DFT results

crystal  functional  remark  result
I4/mmm bismuth oxytelluride (103)/P-3m1 BaMg2P2(0001) interface  r2SCAN+rVV10  -  work of separation 1.02 J/m²; shortest distance across 1.96 Å; interface dipole 0.55 eV
I4/mmm hafnium dihydride (101)/P4/mmm manganese aluminum (101) interface  r2SCAN+rVV10  -  work of separation 2.53 J/m²; shortest distance across 1.89 Å; contact potential -1.10 eV
I4/m Ti4O5(101)/C2/m arsenic telluride (100) interface  r2SCAN+rVV10  this method failed a lab check: work of separation  work of separation 2.45 J/m²
P3121 Te(10-10) on C2/m As2Te3(201)  r2SCAN+rVV10  -  work of separation 0.25 J/m²; shortest distance across 3.45 Å; interface dipole 0.07 eV
Cmcm CaTi2O4(001)/Fm-3m argon(110) interface  r2SCAN+rVV10  this method failed a lab check: work of separation  work of separation 0.16 J/m²
P63mc AlN(10-10) on R-3m Ba3Nb2O8(0001)  r2SCAN+rVV10  -  work of separation 1.92 J/m²; shortest distance across 1.93 Å; interface dipole 5.04 eV
nickel monoaluminide (110)/Sn-ended strontium stannate (010) (orthorhombic perovskite type)  r2SCAN+rVV10  this method failed its lab check  work of separation 2.09 J/m²; work of adhesion (at most twice the metal's surface energy) 2.09 J/m²; contact angle 87 degrees
iridium(111)/zirconia(−111) (baddeleyite structure)  r2SCAN+rVV10  this method failed a lab check: a work of adhesion's change between two substrates  work of separation 1.45 J/m²; work of adhesion (at most twice the metal's surface energy) 1.45 J/m²; contact angle 120 degrees